DFT (PBEsol) gives antifluorite Li2Se (space group Fm-3m) a unit cell volume (Z = 4) of 210.2 Å³ and a volume per atom of 17.52 Å³.
r2SCAN meta-GGA predicts that tetragonal LiReO4 (space group I41/a) has a cell volume (Z = 4) of 308.6 Å³.
HSE06 hybrid DFT predicts that tetragonal Al2GeTe (space group I-42d) has a unit cell volume (16 atoms) of 428.5 Å³.
r²SCAN+rVV10 gives triclinic C16H28CoN10O10 (space group P-1) a volume of the unit cell (Z = 1) of 572.6 Å³ and a volume per atom of 8.810 Å³.
HSE06 hybrid DFT predicts that Ta2RuN (space group P-6m2) has a unit cell volume of 53.64 Å³ and a number of atoms in the cell of 4.
DFT (PBEsol) gives hexagonal Cr4AlN3 (space group P63/mmc) a unit-cell volume (Z = 2) of 154.5 Å³.
r2SCAN meta-GGA predicts that Sc3Sb2Se (space group Immm) has a cell volume V (12 atoms) of 285.4 Å³.
r²SCAN+rVV10 gives orthorhombic ScSbTe (space group Pnma) a cell volume V (12 atoms) of 302.4 Å³.